Calculated properties

ZnNiMn2 (P4/mmm) by PBE (remark: another spin order may be lower) → magnetic moment 7.57 μB per formula unit
Mn2VLa (P21/c) by r2SCAN → total magnetic moment 0.00 μB per formula unit
GaPt2Mn (Fm-3m) by rSCAN (remark: another spin order may be lower) → magnetic moment 4.42 μB per formula unit
MnAcTeO6 (P-31c) by HSE06 (remark: another spin order may be lower) → magnetic moment per formula unit 4.00 μB
Ag2Cr (Cmcm) by r2SCAN (remark: not the ground state) → magnetic moment 4.41 μB/formula unit
CuCs2F4 (I4/mmm) by PBEsol (remark: doubtful: the cells may be in different spin or electronic states, so their differences needn't come from the stated change; other calculations of this phase find no net moment) → magnetic moment 1.00 μB per formula unit
Co2LiF7 (C2/c) by PBE+U → net magnetic moment 0.00 μB/formula unit
BeMn2Si3 (Amm2) by r2SCAN → net moment per formula unit 0.00 μB